Computed values

1. In₂ZrY (P4/mmm): r2SCAN meta-GGA Drude plasma energy ħΩ_p 4.32 eV, r.m.s. Fermi speed 5.16 ×10⁵ m/s, interconnect figure of merit ρλ 14.6 ×10⁻¹⁶ Ω m², ωp,min 3.47 eV, maximum plasma frequency 4.69 eV, electrical resistivity times electron mean free path (ρ·λ) for transport along the best axis 12.2 ×10⁻¹⁶ Ω m²
2. Bi₂Pd₁₅Sr₂ (R-3m): r2SCAN meta-GGA Drude plasma energy ħΩ_p 2.13 eV, r.m.s. Fermi speed 1.80 ×10⁵ m/s, interconnect figure of merit ρλ 22.7 ×10⁻¹⁶ Ω m², ωp,min 2.04 eV, maximum plasma frequency 2.31 eV, electrical resistivity times electron mean free path (ρ·λ) for transport along the best axis 20.4 ×10⁻¹⁶ Ω m²
3. Pt₂Sc₂GeSi₃ (Cm): r2SCAN meta-GGA Drude plasma energy ħΩ_p 3.13 eV, r.m.s. Fermi speed 5.01 ×10⁵ m/s, interconnect figure of merit ρλ 26.9 ×10⁻¹⁶ Ω m², ωp,min 3.03 eV, maximum plasma frequency 3.26 eV, electrical resistivity times electron mean free path (ρ·λ) for transport along the best axis 25.5 ×10⁻¹⁶ Ω m²
4. AgIr₂Sc₃ (P4/mmm): r2SCAN meta-GGA Drude plasma energy ħΩ_p 3.90 eV, r.m.s. Fermi speed 4.91 ×10⁵ m/s, interconnect figure of merit ρλ 17.3 ×10⁻¹⁶ Ω m², ωp,min 3.47 eV, maximum plasma frequency 4.64 eV, electrical resistivity times electron mean free path (ρ·λ) for transport along the best axis 12.6 ×10⁻¹⁶ Ω m²